Simulation summary

r2SCAN run on Ga2Mg2SrN4 (Cm) finished: mass-specific isochoric heat capacity at 298 K = 0.515 J/g·K
r2SCAN run on YLiP4O12 (C2/c) finished: mass-specific isochoric heat capacity at 298 K = 0.679 J/g·K